Na₂Zr₄(AsO₄)₃(PO₄)₃ (#155) | r2SCAN | P–O nearest-neighbor distance 1.54 Å | As–O nearest-neighbor distance 1.67 Å | Zr–O nearest-neighbor distance 2.04 Å | Na–O nearest-neighbor distance 2.46 Å
LaMg₂VN₄ (#31), temp. 600 K | r2SCAN | phonon frequency below which 50% of the heat is carried for a grain size of 100 nm 66 cm^-1 | phonon frequency below which 90% of the heat is carried for a grain size of 100 nm 296 cm^-1
rucklidgeite (PbBi2Te4) (R-3m), electrons | r2SCAN + spin-orbit coupling (remark: The undoped crystal's own electrons and holes change the coefficient by 10 μV/K or more up to 10¹⁸ per cm³ at 300 K, up to 10¹⁹ at 600 K and up to 10²⁰ at 900 K, and the second set's often at heavier doping and lower temperature too. Those values, of which some even have their sign reversed, hang on the gap, and on giving electrons and holes the same relaxation time. r2SCAN usually makes a gap too narrow. HSE06 gives these bands a gap of 0.11 eV) | Seebeck coefficient S at T = 900 K and doping concentration 1e+18 cm⁻³ 41 uV/K | Seebeck coefficient S at T = 900 K and doping concentration 1e+20 cm⁻³ -112 uV/K
α-quartz germanium(IV) oxide, uniaxial [1-100] strain of +0.75% | PBEsol | strain energy 0.041 meV/atom | σ (uniaxial, tension positive) 0.343 GPa
solid solution of carbon in aluminum at a temperature of 750 K | r2SCAN | grain boundary segregation free energy -0.471 eV | GB segregation energy at the energetically preferred site -0.771 eV | volume change per solute atom 6.55 Å3
AgF2 (Pbcn) | HSE06 (remark: doubtful: it includes the strain energy of another functional's geometry) | enthalpy of formation -1.0 eV per atom [expt.: AgF2 (distorted rutile type): formation enthalpy = -365 kJ/mol]
CuMgO₂ (#67) | r2SCAN | Cu–O nearest-neighbor distance 1.95 Å | Mg–O nearest-neighbor distance 2.06 Å
Ca₂Fe₃Al₉ (#15) | r2SCAN | magnetic polarization J 0.098 T | spin polarization at EF -1 %
Ba₂PtP₃ (#14) | r2SCAN+rVV10 | average partial charge on barium by Bader partitioning 1.34 e | average partial charge on platinum by Bader partitioning -0.80 e | average partial charge on phosphorus by Bader partitioning -0.62 e
IrCo₅Ag₂ (#38), uniaxially strained by +1% along [001], zero transverse strain | HSE06 | DOS within ~0.2 eV of EF 0.276 states/eV per atom | near-EF spin polarization -35.37 % | highest spin moment of any atom 2.291 μB
chalcostibite copper antimony disulphide (#62), Sb-site vacancy, under the most favorable growth conditions for the defect | r2SCAN+rVV10 with HSE06 band edges (remark: further charges may be stable) | formation energy at the VBM for charge state +1 2.01 eV | formation energy at the VBM for charge state -1 2.78 eV | formation energy at the VBM for charge state -3 3.69 eV
Mn₄Se₃S₂ (#12) | r2SCAN | elastic constant C11 88.8 GPa | elastic constant C12 36.8 GPa | elastic constant C13 35.1 GPa | elastic constant C22 115 GPa | elastic constant C23 31.8 GPa | elastic constant C33 116 GPa
Pb₂F₃ (#26) | r2SCAN+rVV10 | calculated band gap 0.0 eV
InGaS₃ (#36) | r2SCAN+rVV10 (remark: without LO-TO splitting) | highest optical phonon frequency at Γ 392 cm^-1
Li₆Ni₂MnSc₂VMo₄O₁₆ (#16) | r2SCAN+U | modulus of rigidity 89 GPa | Young's modulus 222 GPa
zinc monoxide (#186), (10-10) surface plane, half a plane of ZnO termination above ZnO, from the bulk band edges | r2SCAN | surface electron affinity χ 4.7 eV [expt.: ZnO (wurtzite, P63mc): surface electron affinity = 4.35 eV]
melt-quenched amorphous Al₁₃.₄B₉.₃Si₈.₂Ge₆.₃O₆₂.₉ | r2SCAN+rVV10 (remark: a learned potential made the glass) | mean Z*_Al 2.75 e | mean Z*_B 2.18 e | mean Z*_Ge 3.19 e | mean Z*_O -1.64 e | mean Z*_Si 3.17 e
RhGe₂ (#225) | PBEsol+DMFT | highest long-lived on-site d-electron moment in the paramagnetic (PM) phase 0.000 μB | max. instantaneous d moment 1.152 μB | quasiparticle mass enhancement 1.023
MnPt (P4/mmm), dilute Fe solute | r2SCAN (remark: it replaces Mn; with a chemical potential of -1.23 eV for the replaced atom) | solution energy relative to the elemental solute -0.02 eV
melt-quenched amorphous La–O–Nb–B–Si–Mg (4.3 at.% La, 57.3 at.% O, 2.3 at.% Nb, 12.8 at.% B, 2.7 at.% Si and 20.6 at.% Mg) | r2SCAN+rVV10 (remark: a learned potential made the glass; this method failed its lab check; its conductivities tend to be low) | 100 K thermal conductivity by the Allen-Feldman (AF) method 0.444 W m⁻¹ K⁻¹ | 150 K thermal conductivity by the Allen-Feldman (AF) method 0.628 W m⁻¹ K⁻¹ | 200 K thermal conductivity by the Allen-Feldman (AF) method 0.749 W m⁻¹ K⁻¹ | 250 K thermal conductivity by the Allen-Feldman (AF) method 0.828 W m⁻¹ K⁻¹ | 400 K thermal conductivity by the Allen-Feldman (AF) method 0.951 W m⁻¹ K⁻¹ | 500 K thermal conductivity by the Allen-Feldman (AF) method 0.990 W m⁻¹ K⁻¹
IrPdGe₂ (#31), (100) surface plane, 10.9-Å-thick slab | LDA (remark: doubtful: it includes the strain energy of another functional's geometry) | specific surface energy 1.8 J/m²
HfTaSnTe₆ (#156), uniaxial [11-20] strain of +2% | rev-vdW-DF2 | calculated band gap 0.0 eV
CsBiN (#12) | r2SCAN+rVV10 | per-atom electron population of the occupied N(2p) states 3.1 | EF-referenced center of mass of the occupied N 2p partial DOS -8.83 eV
ZnGaPS (#31), temperature: 300 | Boltzmann equation in r2SCAN | orientationally averaged κ_lat at 300 K from r2SCAN 31.4 W m⁻¹ K⁻¹ | minimum principal component of κph(300 K) from the BTE at the r²SCAN level 29.57 W m⁻¹ K⁻¹ | r2SCAN Boltzmann-transport lattice thermal conductivity anisotropy (highest/lowest direction) at 300 K 1.12 | r2SCAN BTE mode-averaged phonon linewidth normalized by frequency at 300 K 1.26 % | proportion of κL due to wave-like phonon tunnelling at 300 K (Boltzmann equation, r2SCAN) 0.34 %
KTlF₂ (#11) | r2SCAN | formation energy relative to the convex hull 24 meV/atom | cohesive energy (E_coh) 3.55 eV per atom | ρ_calc 5.78 g/cm^3 | formation energy with SOC -2.339 eV per atom
PtSnTe (#29) | r2SCAN | enthalpy of formation -0.6 eV per atom
YScCo₂Ge₂ (#164) | r2SCAN | Vzz at the Y nucleus -3.83 ×10²¹ V/m² | asymmetry parameter η of the Y EFG tensor 0.00 | Vzz at the Sc nucleus 2.52 ×10²¹ V/m² | asymmetry parameter η of the Sc EFG tensor 0.00 | unsigned quadrupole coupling constant (QCC) of Sc 13.4 MHz | frequency of the uppermost Sc NQR line 2.87 MHz
C₁₆H₂₀INO₂ (#2) | r2SCAN+rVV10 shifted to the HSE06 gap | calculated absorption edge offset above Eg 0.24 eV | optical absorption edge at 10 μm⁻¹ (direct transitions only) 2.70 eV | absorption coefficient at 589 nm from direct transitions 0.00 per μm | η_max of an ideal 0.5 μm thick solar cell (direct transitions only) 10.9 %
CaPtH₄, (001)-oriented film, thickness ≈ 10 Å, indices referred to the ordered cell | PBEsol | ionisation energy 6.1 eV
Cu3Zn2 (C2/m) | r2SCAN | unscreened free-electron (Drude) plasma energy 9.31 eV | lowest bare plasma energy over all polarisations 8.69 eV | lowest volume plasmon energy Ep 11.41 eV | LSPR quality factor −ε′/ε″ (λ = 633 nm) 7.6 | opaque-surface solar absorptance α_sol 16 % | luminous transmittance of a 10 nm thick film 59 %
SrHfN₂ (#129) | r2SCAN | K0 122 GPa
Ba₂OI₂ (#72) | r2SCAN+rVV10 | root-mean-square displacement of iodine atoms along a at 298 K 0.157 Å | square root of the b-axis mean-square displacement of I at 298 K 0.150 Å | rms displacement of I along c at 298 K 0.135 Å